Simulation summary

compound; symmetry; functional; result
V3Si2O8; Pc; r²SCAN+U shifted to the HSE06 gap; "computed energy difference ΔE (absorption onset minus band gap) 0.00 eV; direct absorption edge (α = 10 μm⁻¹) 1.93 eV; ideal PCE at 0.5 μm absorber thickness (direct transitions only) 27.7 %"
CsAsH; C2/m; r²SCAN+rVV10 shifted to the HSE06 gap; "computed energy difference ΔE (absorption onset minus band gap) 0.48 eV; direct absorption edge (α = 10 μm⁻¹) 2.75 eV; direct contribution to the absorption coefficient at 589 nm 1.9 per μm; ideal PCE at 0.5 μm absorber thickness (direct transitions only) 20.0 %"
SrCa2SnH2; Cmcm; r²SCAN shifted to the HSE06 gap; "computed energy difference ΔE (absorption onset minus band gap) 0.74 eV; direct absorption edge (α = 10 μm⁻¹) 1.48 eV; direct contribution to the absorption coefficient at 589 nm 55 per μm; ideal PCE at 0.5 μm absorber thickness (direct transitions only) 7.2 %"
Rb2Cu2ThTe4; C2/m; r²SCAN+rVV10 shifted to the HSE06 gap; "computed energy difference ΔE (absorption onset minus band gap) 0.61 eV; direct absorption edge (α = 10 μm⁻¹) 2.56 eV; direct contribution to the absorption coefficient at 589 nm 1.9 per μm; ideal PCE at 0.5 μm absorber thickness (direct transitions only) 16.8 %"
BaAgAuSe2; Cmme; r²SCAN+rVV10 shifted to the HSE06 gap; "computed energy difference ΔE (absorption onset minus band gap) 0.59 eV; direct absorption edge (α = 10 μm⁻¹) 2.66 eV; direct contribution to the absorption coefficient at 589 nm 4.2 per μm; ideal PCE at 0.5 μm absorber thickness (direct transitions only) 21.7 %"
La6CrSn2S14; P1; r²SCAN shifted to the HSE06 gap; "computed energy difference ΔE (absorption onset minus band gap) 0.19 eV; direct absorption edge (α = 10 μm⁻¹) 4.12 eV; direct contribution to the absorption coefficient at 589 nm 0.00 per μm; ideal PCE at 0.5 μm absorber thickness (direct transitions only) 14.6 %"
YBiSe3; P21/m; r²SCAN shifted to the HSE06 gap + SOC; "computed energy difference ΔE (absorption onset minus band gap) 0.19 eV; direct absorption edge (α = 10 μm⁻¹) 1.73 eV; direct contribution to the absorption coefficient at 589 nm 14 per μm; ideal PCE at 0.5 μm absorber thickness (direct transitions only) 26.5 %"
Na3Rh2VSe6; C2/m; r²SCAN shifted to the HSE06 gap; "computed energy difference ΔE (absorption onset minus band gap) 0.12 eV; direct absorption edge (α = 10 μm⁻¹) 1.80 eV; direct contribution to the absorption coefficient at 589 nm 12 per μm; ideal PCE at 0.5 μm absorber thickness (direct transitions only) 27.1 %"
Ag2Bi2NpS6; C2/m; r²SCAN+rVV10 shifted to the HSE06 gap; "computed energy difference ΔE (absorption onset minus band gap) 0.31 eV; direct absorption edge (α = 10 μm⁻¹) 2.40 eV; direct contribution to the absorption coefficient at 589 nm 3.4 per μm; ideal PCE at 0.5 μm absorber thickness (direct transitions only) 21.7 %"
Na8PbO6; R-3; r²SCAN shifted to the HSE06 gap; "computed energy difference ΔE (absorption onset minus band gap) 0.05 eV; direct absorption edge (α = 10 μm⁻¹) 3.22 eV; direct contribution to the absorption coefficient at 589 nm 0.00 per μm; ideal PCE at 0.5 μm absorber thickness (direct transitions only) 7.3 %"
Ba2AmB6O12; R-3; r²SCAN shifted to the HSE06 gap; "computed energy difference ΔE (absorption onset minus band gap) 0.97 eV; direct absorption edge (α = 10 μm⁻¹) 3.05 eV; direct contribution to the absorption coefficient at 589 nm 0.54 per μm; ideal PCE at 0.5 μm absorber thickness (direct transitions only) 14.3 %"
Ge2Nb2O7; P21; r²SCAN shifted to the HSE06 gap; "computed energy difference ΔE (absorption onset minus band gap) 0.36 eV; direct absorption edge (α = 10 μm⁻¹) 3.42 eV; direct contribution to the absorption coefficient at 589 nm 0.00 per μm; ideal PCE at 0.5 μm absorber thickness (direct transitions only) 4.0 %"
CaLaMnRuO6; Pc; r²SCAN+U shifted to the HSE06 gap; "computed energy difference ΔE (absorption onset minus band gap) 0.01 eV; direct absorption edge (α = 10 μm⁻¹) 1.07 eV; direct contribution to the absorption coefficient at 589 nm 9.9 per μm; ideal PCE at 0.5 μm absorber thickness (direct transitions only) 26.0 %"
Ba4Mn3CmO12; C2/m; r²SCAN+U shifted to the HSE06 gap; "computed energy difference ΔE (absorption onset minus band gap) 0.71 eV; direct absorption edge (α = 10 μm⁻¹) 2.43 eV; direct contribution to the absorption coefficient at 589 nm 0.083 per μm; ideal PCE at 0.5 μm absorber thickness (direct transitions only) 16.0 %"
CsUPuO6; Imma; r²SCAN shifted to the HSE06 gap; "computed energy difference ΔE (absorption onset minus band gap) 0.19 eV; direct absorption edge (α = 10 μm⁻¹) 3.40 eV; direct contribution to the absorption coefficient at 589 nm 0.00 per μm; ideal PCE at 0.5 μm absorber thickness (direct transitions only) 8.0 %"
TlCaMnBr6; P-3; r²SCAN+U+rVV10 shifted to the HSE06 gap; "computed energy difference ΔE (absorption onset minus band gap) 0.09 eV; direct absorption edge (α = 10 μm⁻¹) 1.11 eV; direct contribution to the absorption coefficient at 589 nm 6.5 per μm; ideal PCE at 0.5 μm absorber thickness (direct transitions only) 29.0 %"